formula, symmetry, method, result
Nb2Rh2Pd, C2/m, r²SCAN, volume of the unit cell 155.5 Å³; number of formula units Z 2
cubic Pd2Y2O7, Fd-3m, r²SCAN, volume of the unit cell (Z = 8) 1043 Å³; volume per atom 11.85 Å³
cristobalite-like GeSe2, I-42d, r2SCAN+rVV10, volume of the unit cell 323.6 Å³; number of atoms in the cell 12; volume per atom 26.97 Å³
hexagonal AlCuNiNb, P63mc, LDA, volume of the unit cell (Z = 2) 106.3 Å³
tetragonal CuSc2La, P4mm, PBEsol, volume of the unit cell 92.58 Å³; number of formula units Z 1
CaTh2Br6, C2/m, r2SCAN+rVV10, volume of the unit cell (18 atoms) 557.8 Å³; volume per atom 30.99 Å³
trigonal La4O5Te, P-3m1, r²SCAN, volume of the unit cell (Z = 1) 193.1 Å³
orthorhombic PbRbIClBr, Pmmm, PET-MAD-S 1.6 (machine-learned potential), volume of the unit cell (Z = 1) 211.9 Å³; volume per atom 42.39 Å³
monoclinic SnPt2BaSb, P21/m, r²SCAN, volume of the unit cell 241.7 Å³; number of formula units Z 2
YSc2InN4, I4/mmm, LDA, volume of the unit cell (16 atoms) 193.1 Å³
KU2S6, Immm, PBEsol, volume of the unit cell 400.0 Å³; number of formula units Z 2
orthorhombic ZnCdMg2Se4, Pmm2, r2SCAN0, volume of the unit cell 205.9 Å³; number of formula units Z 1
monoclinic Hf4SiGe3, Pm, PBEsol, volume of the unit cell 140.1 Å³; number of formula units Z 1; volume per atom 17.52 Å³
C10H8FNO4, P-1, r2SCAN+rVV10, volume of the unit cell 448.3 Å³; number of atoms in the cell 48
orthorhombic RhZn2BiO5, Pmc21, r2SCAN+rVV10, volume of the unit cell 909.4 Å³; number of formula units Z 8
rhombohedral Al2Ga3N4Sb, R3m, OFR2, volume of the unit cell (hexagonal axes) 419.4 Å³; number of atoms in the cell 30